Calculated properties

crystal & space group & method & remark & result \\
\hline
Ti2V4In3N3 & C2/c & r2SCAN & - & net moment m per formula unit 0.00 Bohr magnetons \\
DyThNi4 & F-43m & r2SCAN & 4f moments left out & total spin moment per formula unit 0.00 μB \\
Fe2O2(CO3) & Cmm2 & PBE & - & net moment 0.00 μB/formula unit \\
BaCa2Sn2O7 & Cmc21 & r2SCAN & - & total magnetic moment per formula unit 0.00 μB \\
V2AgAl & P4/mmm & r2SCAN & - & net magnetic moment 0.00 μB/formula unit \\
MnPt6In & P4/mmm & PBEsol+SOC & - & total spin moment 3.99 μB/formula unit \\
FeCu2In4 & I4/mmm & r2SCAN & not the ground state & total magnetic moment 2.02 μB per formula unit \\
MnScGaS4 & Pnma & r2SCAN & - & net moment m per formula unit 0.00 Bohr magnetons \\
CuGeAsS & Pmn21 & r2SCAN+rVV10 & - & magnetic moment 0.00 μB/formula unit \\
MnInSi & Pmmm & r2SCAN & - & magnetic moment 0.00 μB per formula unit \\
LuGdIn2 & Fm-3m & r2SCAN & another spin order may be lower & total spin moment per formula unit 7.43 μB \\
NiAl & P213 & PBE & - & magnetic moment 0.00 μB/formula unit \\
CoPdGe & P4/nmm & r2SCAN & other calculations of this phase find no net moment & total magnetic moment per formula unit 0.87 μB \\
Sb2Po3 & C2/m & r2SCAN+D4 & - & total magnetic moment 0.00 μB per formula unit \\
LiCr2O4 & Fd-3m & r2SCAN & - & magnetic moment per formula unit 5.00 μB \\
Li4PbFeO6 & C2 & r2SCAN+U & - & total spin moment per formula unit 0.00 μB \\
SrCo3Al2 & P6/mmm & HSE06 & another spin order may be lower & net magnetic moment 4.98 μB per formula unit \\
Ga2SiTe5 & C2/m & r2SCAN+rVV10 & - & magnetic moment 0.00 μB per formula unit \\
Fe2C & I4/mcm & LDA & another spin order may be lower & total magnetic moment 2.44 μB/formula unit \\
Gd2MgO4 & Pnma & r2SCAN & - & magnetic moment 0.00 μB per formula unit \\
RbK2Pt4Tl3 & Cmmm & r2SCAN & - & total spin moment 0.00 μB/formula unit \\
FeRuPt2 & P4/mmm & PBEsol+SOC & another spin order may be lower & net moment m per formula unit 3.60 Bohr magnetons \\
SrNi2F6 & R32 & r2SCAN & - & net magnetic moment 0.00 μB per formula unit \\
CoCr3O7 & R-3 & r2SCAN & another spin order may be lower & magnetic moment 3.00 μB/formula unit \\